Simulation summary

[r²SCANh] SrBi2Te4 [R-3m]: magnetic moment per formula unit = 0.00 μB
[GGA-PBEsol] Mn5In [Cmmm] (remark: another spin order may be lower): magnetic moment per formula unit = 3.25 μB
[r²SCAN] Li4Cu2SbAsS8 [P-4]: magnetic moment per formula unit = 0.00 μB
[r²SCAN] Ti4ZnAl11 [P4mm]: magnetic moment per formula unit = 0.00 μB
[r²SCAN] La4Sc [R-3m]: magnetic moment per formula unit = 0.00 μB
[r²SCAN] Cs2SnF4 [Cmcm]: magnetic moment per formula unit = 0.00 μB
[r²SCAN+U] Cs2NaUCl6 [Fm-3m]: magnetic moment per formula unit = 3.0 μB
[WC] Re2CoSi [F-43m] (remark: another spin order may be lower): magnetic moment per formula unit = 1.80 μB
[rev-vdW-DF2] NaSn2As2 [R-3m]: magnetic moment per formula unit = 0.00 μB
[r²SCAN] RbFeB3O6 [P-1] (remark: another spin order may be lower): magnetic moment per formula unit = 4.00 μB
[DFT-LDA] TiAl2Ge [I-4m2]: magnetic moment per formula unit = 0.00 μB
[r²SCAN] La3Ir2PtZn3 [P-62m]: magnetic moment per formula unit = 0.00 μB
[r²SCAN+rVV10] Mg2WTe2Cl4 [R3m]: magnetic moment per formula unit = 0.00 μB
[GGA-PBEsol] Pd6As2Te [P-62m]: magnetic moment per formula unit = 0.00 μB
[r²SCAN] KSi2BS6 [C2]: magnetic moment per formula unit = 0.00 μB
[r²SCAN] Ca2H2S3 [R-3m]: magnetic moment per formula unit = 0.00 μB